Computed values

With PBEsol, we obtain for RhCo$_2$ (C2/m) a cell volume V (Z = 4) of 139.0 Å³ and a volume per atom of 11.58 Å³. With PBE, we obtain for SrCu2Sb2 (P4/nmm) a cell volume V (Z = 2) of 229.8 Å³. Calculations on HfGeF$_8$ (Cmmm) with r2SCAN+rVV10 yield a cell volume V (20 atoms) of 236.0 Å³. With r2SCAN+rVV10, we obtain for CaBr$_2$·2H$_2$O (C2/m) a cell volume V (Z = 2) of 294.8 Å³. With PET-OMat-S (machine-learned potential), we obtain for Ag$_2$CuSn (P3m1) a cell volume V (Z = 1) of 74.35 Å³. Calculations on CdHg3Te4 (I-42m) with PBE0 yield a cell volume V of 563.3 Å³, a number of formula units Z of 2 and a volume per atom of 35.21 Å³. With r²SCAN, we obtain for Pd$_3$Hg$_4$ (Immm) a cell volume V (14 atoms) of 259.9 Å³. Calculations on magnesium scandium sulfide thiospinel with PBEsol yield a cell volume V (Z = 8) of 1186 Å³ and a volume per atom of 21.17 Å³. With r²SCAN, we obtain for RbCdIrI2Br2Cl2 (P1) a cell volume V (Z = 1) of 313.7 Å³ and a volume per atom of 34.85 Å³. With r²SCAN, we obtain for Li$_2$TlICl$_2$ (I$\bar{4}$2m) a cell volume V (Z = 4) of 646.9 Å³. Calculations on 3R-molybdenum(IV) selenide with LDA yield a cell volume V (hexagonal axes, Z = 3) of 173.5 Å³. With r2SCAN+U, we obtain for NaCaNi2F7 (Imma) a cell volume V (44 atoms) of 540.3 Å³ and a volume per atom of 12.28 Å³. Calculations on AuCuInGaTe$_2$Se$_2$ (P1) with PBE0 yield a cell volume V (8 atoms) of 218.8 Å³ and a volume per atom of 27.35 Å³. Calculations on ZrPd$_2$Au (I4/mmm) with HISS+SOC yield a cell volume V of 132.3 Å³ and a number of atoms in the cell of 8. With r²SCAN, we obtain for LuPaTc$_2$ (Fm$\bar{3}$m) a cell volume V of 308.2 Å³ and a number of atoms in the cell of 16. With HSE06, we obtain for Co$_2$AgAl$_2$ (C2/m) (remark: doubtful) a cell volume V (Z = 2) of 142.4 Å³ and a volume per atom of 14.24 Å³. With BEEF-vdW, we obtain for ZrPt$_2$Se$_4$Te$_2$ (Cm) a cell volume V (18 atoms) of 478.7 Å³. With r²SCAN, we obtain for YSc(PO4)2 (I-4m2) a cell volume V (Z = 2) of 270.2 Å³ and a volume per atom of 11.26 Å³. Calculations on α-elemental tin (Fd$\bar{3}$m) with r²SCAN yield a cell volume V of 283.3 Å³, a number of atoms in the cell of 8 and a volume per atom of 35.42 Å³. With PBEsol, we obtain for Ni₂CoAgIn₂ (#38) a cell volume V of 201.8 Å³ and a number of formula units Z of 2. With PBEsol, we obtain for Ba$_2$LaSbO$_6$ (C2/m) a cell volume V (20 atoms) of 320.2 Å³. Calculations on Zr$_3$Co$_3$SnBi$_2$ (I$\bar{4}$m2) with r²SCAN yield a cell volume V (18 atoms) of 352.4 Å³. Calculations on SrRu$_2$SiP (I4mm) with r²SCAN yield a cell volume V (10 atoms) of 180.1 Å³. Calculations on Mn$_7$(PO$_4$)$_6$ (P$\bar{1}$) with r2SCAN+U yield a cell volume V of 429.9 Å³ and a number of formula units Z of 1. With PET-OMat-S+D3(BJ) (machine-learned potential), we obtain for PTeAsSe$_2$ (Cm) a cell volume V (20 atoms) of 470.4 Å³. With r2SCAN+SOC, we obtain for Ti5Ru (Cmmm) a cell volume V of 195.0 Å³ and a number of formula units Z of 2. Calculations on K$_2$PBr$_5$ (I4mm) with mBEEF yield a cell volume V of 552.6 Å³ and a number of formula units Z of 2. Calculations on ZnSc(PO$_4$)F$_2$ (Pna2$_1$) with HSE06 yield a cell volume V of 420.1 Å³, a number of atoms in the cell of 36 and a volume per atom of 11.67 Å³. With SevenNet-l3i5 (machine-learned potential), we obtain for Na$_3$CaBiSe$_4$ (P$\bar{4}$3m) a cell volume V of 296.4 Å³ and a number of atoms in the cell of 9. Calculations on CdAg$_3$ (Pm$\bar{3}$m) with HSE06 yield a cell volume V of 73.64 Å³ and a number of formula units Z of 1. With WC, we obtain for lead hafnium oxide (Pnma) a cell volume V of 275.6 Å³, a number of atoms in the cell of 20 and a volume per atom of 13.78 Å³. Calculations on TiFeCl$_6$ (R3) with LDA yield a cell volume V (hexagonal axes) of 493.5 Å³ and a number of formula units Z of 3.